According to optB88-vdW, the (010) surface of Hf5C4N in Immm (9.2 Å film) has a work function of 3.81 eV.
At the r²SCAN level, a (100)-oriented surface of MnCoRhGa intermetallic in F-43m (CoRh termination above MnGa) shows a work function of 4.46 eV.